According to r2SCAN, from the optical spectrum, FeTaAs (Pnma, #62) has a plasma frequency ωp of the free electrons of 1.54 eV. At the r2SCAN, from the optical spectrum level, Lu11Ge10 (I4/mmm) shows a plasma frequency ωp of the free electrons of 1.55 eV. According to r2SCAN+rVV10, from the optical spectrum, Y4ZnTe3 (Pm-3m) has a plasma frequency ωp of the free electrons of 2.76 eV. According to r2SCAN, from the optical spectrum, α-WB (I4_1/amd, #141) has a plasma frequency ωp of the free electrons of 5.90 eV.